r2SCAN meta-GGA run on InTa₃P₆O₂₄ (Pc) finished: hole effective mass m_h* at 16° from the (001) normal = 16 mₑ, b-axis hole mass m_h,b = 20 mₑ, hole band mass in a direction inclined at 16° to [100] = 22 mₑ
r²SCAN and r²SCAN+rVV10 run on MgBa₂As₂ (Cmc2₁) finished: optical permittivity ε_opt = 8.02, ε_ionic = 7.37, real part of the refractive index = 2.83, optical birefringence = 0.101, reflectance R (hν < E_g) = 0.229, electronic dipole polarizability = 27.0 Å³ per formula unit
r2SCAN meta-GGA run on Y3Au4Zn7 (C2/m) finished: density of states at the Fermi level with spin-orbit coupling = 0.43 per eV per atom
r2SCAN meta-GGA run on Sn₂In₃PdCa₃ (P-62m) finished: 400–700 nm absorption cross section per volume of a sphere in water in the small-particle limit = 17 μm²/μm³, 700–1350 nm absorption cross section per volume of a sphere in water in the small-particle limit = 4.3 μm²/μm³